DFT results

compound, space group, case, method, magnetic moment per atom [μB per atom]
Hg2Sn, Fm-3m, -, r2SCAN+rVV10, 0.0
HfCe2LiS5, "Cmc2_1, orthorhombic", -, DFT (r2SCAN), 0.3
V3Tl2KF12, "R-3m, rhombohedral", -, r2SCAN+U, 0.3
Na2IrF6 (sodium hexafluoroiridate(IV)), "P-31m, trigonal", at p = 7.5 GPa, SOGGA, 0.1
Co3La8, "R-3, rhombohedral", -, DFT (r2SCAN), 0.1
AmOBr (americium oxybromide), -, "two-dimensional structure, biaxial in-plane strain ε = +0.75%", hybrid DFT (HSE06), 2.0
ZnSr3Ba6, "P2_1/m, monoclinic", -, DFT (r2SCAN), 0.0
BiTaTi, "P4/nmm, tetragonal", -, r2SCAN+rVV10, 0.0